Calculated properties

formula, symmetry, system, theory, remark, result
CdZnO2, Pna21, electrons, r2SCAN + SOC, "The undoped crystal's own electrons and holes change the coefficient by 10 μV/K or more up to 10¹⁸ per cm³ at 600 K and up to 10¹⁸ at 900 K, and the second set's often at heavier doping and lower temperature too. Those values hang on the gap, and on giving electrons and holes the same relaxation time. r2SCAN usually makes a gap too narrow. HSE06 gives these bands a gap of 1.59 eV", Seebeck coefficient at 600 K (doping 1e+18 per cm³) -303 μV/K; Seebeck coefficient at 600 K (doping 1e+19 per cm³) -147 μV/K; Seebeck coefficient at 600 K (doping 1e+20 per cm³) -53 μV/K
ZrZn2Sn, P4/mmm, -, r²SCAN, -, plasma frequency 5.56 eV; rms Fermi velocity 9.20 ×10⁵ m/s; resistivity times mean free path 15.5 ×10⁻¹⁶ Ω m²; lowest plasma frequency 5.51 eV; highest plasma frequency 5.58 eV; resistivity times mean free path along best axis 15.3 ×10⁻¹⁶ Ω m²
CaMgTl2BrCl5, P1, at a pressure of 1 GPa, r²SCAN, doubtful; without LO-TO splitting, top optical phonon 299 cm-1
La4SnCSb, Cmcm, -, r²SCAN, -, magnetisation 0.024 T; spin polarisation at Fermi level 31 %
YAuSe2, C2/m, -, GGA-PBEsol, -, transverse speed of sound in a polycrystal 1.063 km/s; elastic Debye temperature 116.5 K
HgIn2S4 thiospinel, -, -, vdW-DF3-opt2, -, energy of formation -0.51 eV/atom
stannite Cu2CdGeSe4, I-42m, "substitutional In on the Cd site, under the most favorable growth conditions for the defect", r2SCAN with HSE06 band edges, -, formation energy with Fermi level at valence band top (charge +1) -0.18 eV; formation energy with Fermi level at valence band top (charge 0) 0.66 eV
WMoSeS3, P3m1, T = 600 K, r2SCAN+rVV10, -, cubic forces at classical thermal displacements percent of harmonic 16; four phonon percent of heat carrying phonons scattering 7; tunnelling percent of conductivity 0.00
Ru2NbSn, I4/mmm, 119Sn Mössbauer spectrum, r²SCAN, -, isomer shift against CaSnO3 or SnO2 (Sn) 1.21 mm/s; quadrupole splitting (Sn) 0.08 mm/s; field gradient Vzz (Sn) -0.91 ×10²¹ V/m²; field gradient's asymmetry (Sn) 0.00
YCu3S3, P-31m, -, r²SCAN, -, rms displacement along one axis at 298 K (Y) 0.083 Å; rms displacement along one axis at 298 K (Cu) 0.122 Å; rms displacement along one axis at 298 K (S) 0.088 Å
K3Ce3ThSe8, R-3m, -, r2SCAN+rVV10, -, mean Bader charge (K) 0.81 e; mean Bader charge (Ce) 1.82 e; mean Bader charge (Th) 2.24 e; mean Bader charge (Se) -1.27 e
Co2MoSi, P4/mmm, -, r²SCAN, -, absorption of a small sphere in water (400 to 700 nm) 9.1 μm²/μm³; absorption of a small sphere in water (700 to 1350 nm) 5.1 μm²/μm³
CuAs2O6, P-1, keeping the CuV2O6 lattice, r²SCAN, -, net moment 0.11 μB/atom
Ru2O5, Pbcm, -, "r2SCAN+DMFT at 600 K, paramagnetic", -, "mass enhancement by DMFT 1.27; electronic heat capacity coefficient γ by DMFT, per formula unit 11.2 mJ/(mol K²); largest instantaneous local moment along one axis by DMFT 1.68 μB; paramagnet's largest lasting local moment along one axis by DMFT 0.29 μB; paramagnet's gap by DMFT 0.0 eV"
Mo2Si2O7, C2/m, -, r2SCANh, -, volume 11.6 Å³/atom
ScAg2, I4/mmm, -, GGA-PBE, -, energy of formation -0.31 eV/atom
NaLi2Au3C6, R32, -, GGA-PBEsol, -, volume 17.3 Å³/atom
MgMnGe2O6, C2/c, T = 300 K, r2SCAN+U, -, cubic forces at classical thermal displacements percent of harmonic 15; four phonon percent of heat carrying phonons scattering 4; tunnelling percent of conductivity 6
Hf3CuSi3, C2/m, -, r²SCAN, -, absorption of a small sphere in water (400 to 700 nm) 13 μm²/μm³; absorption of a small sphere in water (700 to 1350 nm) 4.8 μm²/μm³
Ag2Al2TeSe3, C2, -, r2SCAN+rVV10, -, vibrational free energy (50 K) 29 meV/atom; vibrational free energy (100 K) 23 meV/atom; vibrational free energy (200 K) -2 meV/atom; vibrational free energy (298 K) -37 meV/atom; vibrational free energy (600 K) -188 meV/atom; vibrational free energy (1000 K) -447 meV/atom
HgMn6Te7, I-4m2, -, r²SCAN, -, volume 32.8 Å³/atom
La3Pt2NiZnSn2, Amm2, "(010) surface, 6.5 Å film", MACE-MPA-0 (machine-learned potential), -, surface energy 0.88 J/m2
MoRu3Si2, P4/mmm, -, rSCAN, -, density of states within about 0.2 eV of the Fermi level 0.373 states/eV per atom
CaGd2B10O19, C2, -, r²SCAN, -, net moment 0.44 μB/atom
NbC, P6_3/mmc, -, r²SCAN, -, "electrons per atom (filled shells, Nb 4d) 3.9; electrons per atom (filled shells, C 2p) 3.3; band centre from the Fermi level (filled shells, C 2p) -4.43 eV"
a-Si29.6B9.4O36.6N24.4, -, -, r2SCAN+rVV10, a learned potential made the glass, harmonic heat capacity (100 K) 0.223 J/(g K); harmonic heat capacity (150 K) 0.376 J/(g K); harmonic heat capacity (200 K) 0.514 J/(g K); harmonic heat capacity (250 K) 0.635 J/(g K); harmonic heat capacity (300 K) 0.739 J/(g K); harmonic heat capacity (400 K) 0.900 J/(g K)
KYMo2O8, Pbcn, -, HSE06, -, calculated least direct gap 4.99 eV
Sc4AsTe3, Cmmm, -, r2SCAN+D3(BJ)-ATM, -, density of states within about 0.4 eV of the Fermi level 0.556 states/eV per atom
wurtzite GaN, P6_3mc, substitutional C on the Ga site paired with a vacant N site, HSE06, C_Ga–v_N can rearrange into a lower defect, metastable transition level above valence band (+4/+3) 0.59 eV; metastable transition level below conduction band (+4/+3) 2.61 eV; metastable transition level above valence band (+3/+2) 0.37 eV; metastable transition level below conduction band (+3/+2) 2.83 eV
FeU2Se5, C2/c, -, r²SCAN, -, net moment 0.00 μB/atom
La3Cu2O7, I4/mmm, -, CHGNet 0.3.0 (machine-learned potential), -, volume 12.8 Å³/atom
a-ZrSiO4, -, "electrons trapped by the film itself, site-averaged", HSE06, this method missed its lab check; a learned potential made the glass, vertical level above valence band (charge -1 to 0) 3.73 eV; vertical level below conduction band (charge -1 to 0) 1.84 eV; vertical level above valence band (charge -2 to -1) 3.93 eV; vertical level below conduction band (charge -2 to -1) 1.64 eV